First-principles data

With r2SCAN+rVV10, we obtain for trigonal MgPuBr$_{6}$ in P$\bar{3}$1m a ΔE$_{f}$ of -1.58 eV per atom. Calculations on L21 Ni$_{2}$TiGa with r²SCAN yield a superconducting gap parameter Δ of 0.76 meV, a spread in the pairing gap Δ of 55 %, a London magnetic penetration depth of 66 nm, a ξ of 46 nm, a renormalized Sommerfeld coefficient γ$_{0}$(1 + λ$_{ep}$) of 14 mJ/(K² mol of formula units) and a N_↑(E$_{F}$) + N_↓(E$_{F}$) of 0.84 per eV per atom. With mBEEF, we obtain for HfSeTe in P3m1 (+1.2% uniaxial strain along [11-20]) a density of states within about 0.2 eV of the Fermi energy of 0.180 states/eV per atom. Calculations on MgCo2RhC in P4/mmm with r²SCAN (remark: metallic, and in good metals electrons carry most of the heat) yield a B/G ratio of 1.85, a longitudinal acoustic velocity of 6.37 km s⁻¹, a shear sound velocity of 3.57 km s⁻¹, an average acoustic velocity of 3.97 km s⁻¹, a Debye temperature of 521 K and a minimal lattice thermal conductivity (k$_{min}$) of 1.5 W/(m·K). With r2SCAN with HSE06 band edges, we obtain for Be vacancy in Ag2BeSiS4 in I-4 (remark: further charges may be stable) a number of unpaired spins in charge state +2 of 0.00, a number of unpaired spins in charge state +1 of 1, a number of unpaired spins in charge state 0 of 0.00 and a number of unpaired spins in charge state -2 of 0.00. Calculations on NaMgHSe in R-3m with r2SCAN shifted to the HSE06 gap yield an ordinary refractive index at 589 nm of 2.01 and a refractive index along the c axis at 589 nm of 1.96. With GGA-PBEsol, we obtain for rhombohedral AuSn$_{2}$Sb in R$\bar{3}$m ((0001) biaxial strain, ε = +1%) a lowest ω$_{opt}$(Γ) (< 0 if imaginary) of 73.81 cm^-1. Calculations on triclinic Fe$_{4}$Ni$_{7}$Ir in P$\bar{1}$ with r²SCAN yield a density of states at the Fermi level with spin-orbit coupling of 0.77 per eV per atom and a cohesive energy with SOC of 4.79 eV per atom. Calculations on $\mathrm{Nb_{Pb}}$ in pyrite-type PbO$_{2}$ (1/16 substitution) with GGA-PBEsol yield a ΔE$_{sub}$ of -6.76 eV. With r2SCAN+rVV10, we obtain for orthorhombic Sr$_{2}$Sn(100) covered by tetragonal NbP(001) a shortest nearest-neighbour distance across the interface of 2.93 Å and an interface dipole barrier of 2.63 eV. Calculations on $\mathrm{Cl_{i}}$ in cubic Fe$_{2}$Pd in Fd$\bar{3}$m with r²SCAN yield a Cl–host binding energy for a single guest atom of -3.25 eV, a relaxation volume Ω$_{rel}$ of an interstitial chlorine atom of 24.2 Å³ and a change in the cell's net magnetic moment due to a single chlorine interstitial of 0.67 μ_B. Calculations on monoclinic InP$_{3}$O$_{9}$ in Cc (calculated at 600 K) with r²SCAN yield an upper cut-off frequency enclosing 50% of the integrated spectral thermal conductivity κ(ω) of 47 cm^-1 and an upper cut-off frequency enclosing 90% of the integrated spectral thermal conductivity κ(ω) of 482 cm^-1.